Task: estimate the DFT (r2SCAN) result for Au$_{3}$K$_{3}$Cs$_{4}$O$_{2}$ (Immm).
Answer: mean Bader charge (Cs) 0.75 e, mean Bader charge (K) 0.80 e, mean Bader charge (Au) -0.82 e and mean Bader charge (O) -1.48 e

Task: estimate the r2SCAN+U+rVV10 result for Fe$_{2}$NaCsBr$_{8}$ (P$\bar{1}$).
Answer: mean Bader charge (Cs) 0.88 e, mean Bader charge (Na) 0.88 e, mean Bader charge (Fe) 1.43 e and mean Bader charge (Br) -0.58 e

Q: What does DFT (r2SCAN) give for Ta6MoFe (I4/mmm)?
A: The mean Bader charge (Ta) is 0.23 e, the mean Bader charge (Mo) is -0.68 e and the mean Bader charge (Fe) is -0.68 e.

Q: What does DFT (r2SCAN) give for In$_{3}$Pd$_{2}$La$_{3}$ (P$\bar{6}$2m)?
A: The mean Bader charge (La) is 1.40 e, the mean Bader charge (Pd) is -1.25 e and the mean Bader charge (In) is -0.57 e.

Task: estimate the DFT (r2SCAN) result for BiAuAs (P3m1).
Answer: mean Bader charge (Au) -0.47 e, mean Bader charge (Bi) 0.67 e and mean Bader charge (As) -0.20 e

Task: estimate the DFT (r2SCAN) result for Ca$_{4}$PrO$_{10}$B$_{3}$ (Cm).
Answer: mean Bader charge (Ca) 1.62 e, mean Bader charge (Pr) 2.24 e, mean Bader charge (B) 2.40 e and mean Bader charge (O) -1.59 e

Task: estimate the DFT (r2SCAN) result for Ca2Pd3GaSi4 (P-4m2).
Answer: mean Bader charge (Ca) 1.41 e, mean Bader charge (Pd) -1.13 e, mean Bader charge (Ga) 0.13 e and mean Bader charge (Si) 0.11 e

Task: estimate the r2SCAN+rVV10 result for V$_{2}$NiS$_{5}$ (Cmcm).
Answer: mean Bader charge (Ni) 0.34 e, mean Bader charge (V) 1.57 e and mean Bader charge (S) -0.70 e

Task: estimate the DFT (r2SCAN) result for ScGa2 (Imma).
Answer: mean Bader charge (Sc) 1.45 e and mean Bader charge (Ga) -0.72 e

Q: What does DFT (r2SCAN) give for Yb$_{2}$O$_{2}$CN$_{2}$ (P$\bar{3}$m1)?
A: The mean Bader charge (Yb) is 2.15 e, the mean Bader charge (C) is 1.76 e, the mean Bader charge (O) is -1.37 e and the mean Bader charge (N) is -1.65 e.

Q: What does r2SCAN+U give for Nb$_{6}$CoBa$_{8}$O$_{24}$ (P$\bar{3}$m1)?
A: The mean Bader charge (Ba) is 1.60 e, the mean Bader charge (Co) is 1.44 e, the mean Bader charge (Nb) is 2.79 e and the mean Bader charge (O) is -1.29 e.

Task: estimate the r2SCAN+rVV10 result for Sn$_{4}$AlSe$_{6}$ (P1).
Answer: mean Bader charge (Al) 2.22 e, mean Bader charge (Sn) 0.96 e and mean Bader charge (Se) -1.01 e

Task: estimate the DFT (r2SCAN) result for Ag$_{4}$Mg$_{2}$ScY (R$\bar{3}$m).
Answer: mean Bader charge (Y) 1.64 e, mean Bader charge (Sc) 1.56 e, mean Bader charge (Mg) 1.50 e and mean Bader charge (Ag) -1.55 e

Q: What does DFT (r2SCAN) give for LaAlS3 (Pna21)?
A: The mean Bader charge (La) is 1.99 e, the mean Bader charge (Al) is 2.35 e and the mean Bader charge (S) is -1.45 e.

Q: What does DFT (r2SCAN) give for Zn$_{2}$Ni$_{3}$ (Fdd2)?
A: The mean Bader charge (Ni) is -0.17 e and the mean Bader charge (Zn) is 0.25 e.

Q: What does DFT (r2SCAN) give for CaGa3Ge (Cm)?
A: The mean Bader charge (Ca) is 1.39 e, the mean Bader charge (Ga) is -0.19 e and the mean Bader charge (Ge) is -0.81 e.

Q: What does DFT (r2SCAN) give for CoHf$_{4}$Si (I422)?
A: The mean Bader charge (Hf) is 0.84 e, the mean Bader charge (Co) is -1.48 e and the mean Bader charge (Si) is -1.89 e.

Task: estimate the DFT (r2SCAN) result for Pd$_{4}$Mg$_{9}$Y$_{11}$ (Cmmm).
Answer: mean Bader charge (Y) 1.21 e and mean Bader charge (Pd) -2.75 e

Q: What does r2SCAN+U+rVV10 give for NiCsBr$_{3}$ (P6$_{3}$/mmc)?
A: The mean Bader charge (Cs) is 0.86 e, the mean Bader charge (Ni) is 1.02 e and the mean Bader charge (Br) is -0.63 e.

Task: estimate the DFT (r2SCAN) result for RuMoNb (P4/nmm).
Answer: mean Bader charge (Nb) 1.01 e, mean Bader charge (Mo) -0.21 e and mean Bader charge (Ru) -0.80 e

Q: What does DFT (r2SCAN) give for Ga$_{3}$Y$_{2}$Ge$_{2}$ (C2/m)?
A: The mean Bader charge (Y) is 1.57 e, the mean Bader charge (Ga) is -0.33 e and the mean Bader charge (Ge) is -1.07 e.

Q: What does r2SCAN+U give for Ti5O8 (P1)?
A: The mean Bader charge (Ti) is 2.11 e and the mean Bader charge (O) is -1.32 e.

Task: estimate the DFT (r2SCAN) result for CaMn2Ge2 (I4/mmm).
Answer: mean Bader charge (Ca) 1.41 e, mean Bader charge (Mn) 0.46 e and mean Bader charge (Ge) -1.16 e

Task: estimate the r2SCAN+rVV10 result for UCr$_{2}$Se$_{6}$ (C2/m).
Answer: mean Bader charge (Cr) 1.21 e, mean Bader charge (U) 1.92 e and mean Bader charge (Se) -0.72 e

Task: estimate the DFT (r2SCAN) result for Y8As4S3 (C2/m).
Answer: mean Bader charge (Y) 1.62 e, mean Bader charge (As) -1.99 e and mean Bader charge (S) -1.66 e

Q: What does DFT (r2SCAN) give for Nb$_{5}$Se$_{4}$ (I4/m)?
A: The mean Bader charge (Nb) is 0.85 e and the mean Bader charge (Se) is -1.07 e.

Q: What does DFT (r2SCAN) give for Pt$_{2}$ScCa$_{2}$ (C2/c)?
A: The mean Bader charge (Ca) is 1.36 e, the mean Bader charge (Sc) is 1.41 e and the mean Bader charge (Pt) is -2.07 e.

Task: estimate the r2SCAN+U result for Ca$_{2}$MnO$_{7}$P (Cm).
Answer: mean Bader charge (Ca) 1.66 e, mean Bader charge (Mn) 2.04 e, mean Bader charge (P) 3.88 e and mean Bader charge (O) -1.32 e

Q: What does DFT (r2SCAN) give for Au$_{3}$Zr$_{5}$S (P6$_{3}$/mcm)?
A: The mean Bader charge (Zr) is 1.47 e, the mean Bader charge (Au) is -1.96 e and the mean Bader charge (S) is -1.48 e.

Q: What does r2SCAN+rVV10 give for C22H22Cl2CuN2O8S2 (P-1)?
A: The mean Bader charge (N) is -1.31 e, the mean Bader charge (H) is 0.08 e, the mean Bader charge (Cu) is 1.01 e, the mean Bader charge (C) is 0.07 e, the mean Bader charge (O) is -1.05 e and the mean Bader charge (S) is 0.07 e.

Task: estimate the DFT (r2SCAN) result for IrRh$_{4}$Ti$_{5}$ (P4/mmm).
Answer: mean Bader charge (Ti) 1.45 e, mean Bader charge (Rh) -1.41 e and mean Bader charge (Ir) -1.59 e

Q: What does r2SCAN+rVV10 give for Cu$_{2}$YKSb$_{2}$ (P$\bar{3}$m1)?
A: The mean Bader charge (K) is 0.77 e, the mean Bader charge (Y) is 1.74 e, the mean Bader charge (Cu) is -0.30 e and the mean Bader charge (Sb) is -0.96 e.